Computed values

MgCd3Cu6Ga2 (P3m1) by SevenNet-l3i5 (machine-learned potential) => volume of the unit cell 182.8 Å³, number of formula units Z 1, volume per atom 15.24 Å³
VO2(R) by PET-OMat-S (machine-learned potential) => unit cell volume 61.81 Å³, number of atoms in the cell 6, volume per atom 10.30 Å³
Sb2Te2Se (R-3m) by r²SCAN+D4 => unit cell volume (hexagonal axes, Z = 6) 930.3 Å³, volume per atom 31.01 Å³
TlCuF3 (Pm-3m) by r²SCAN => unit-cell volume (5 atoms) 68.38 Å³
CaN2Cl2 (C2/m) by HSE06+D3 => volume of the conventional unit cell (Z = 2) 264.4 Å³
wurtzite LiI by PET-OMAD-S (machine-learned potential) => cell volume V (4 atoms) 127.1 Å³
SrZnO2 (Cmcm) by rigid-ion Morse (force field) => cell volume V 223.2 Å³, number of formula units Z 4
Ba2Ag2CS (P-6m2) by r²SCAN => unit cell volume 143.3 Å³, number of formula units Z 1, volume per atom 23.89 Å³
TlCdRhBr6 (P312) by HSE => unit cell volume 301.7 Å³, number of atoms in the cell 9
Zr2InC MAX phase (P63/mmc) by RPBE => volume of the unit cell 151.2 Å³, number of atoms in the cell 8, volume per atom 18.90 Å³
Ag7Cu2 (R-3) by r²SCAN => unit cell volume (hexagonal axes, Z = 3) 434.4 Å³, volume per atom 16.09 Å³
Co2Si (Fm-3m) by HISS (remark: doubtful) => conventional cell volume 139.5 Å³, number of atoms in the cell 12, volume per atom 11.63 Å³